At the DFT-r2SCAN level, monoclinic Pd<sub>2</sub>Cu<sub>2</sub>As (C2/c, monoclinic) shows a formation energy per atom of -0.17 eV per atom.
According to DFT-r2SCAN, orthorhombic LaYTe<sub>3</sub> (Pnma, orthorhombic) has a formation energy per atom of -1.78 eV per atom.
At the DFT-HSE06 level, monoclinic In<sub>3</sub>GaPSb<sub>3</sub> (Pm, monoclinic) shows a formation energy per atom of -0.21 eV per atom.
At the WC level, Nb10MoWSn4 (I-42m) (remark: doubtful: it includes the strain energy of another functional's geometry) shows a formation energy per atom of -0.15 eV per atom.
According to DFT-r2SCAN, CaRu2Sn2B (P4/mmm) has a formation energy per atom of -0.37 eV per atom.
At the r2SCAN+SOC level, orthorhombic InGa<sub>3</sub>Sb<sub>4</sub> (Pmm2, orthorhombic) (remark: doubtful: it includes the strain energy of another functional's geometry) shows a formation energy per atom of -0.23 eV per atom.
At the r2SCAN+U level, monoclinic CrVO<sub>4</sub> (C2/m, monoclinic) shows a formation energy per atom of -2.33 eV per atom.
At the r2SCAN+U level, cubic Ra<sub>4</sub>Nb<sub>3</sub>VO<sub>12</sub> (Im-3m, cubic) shows a formation energy per atom of -3.09 eV per atom.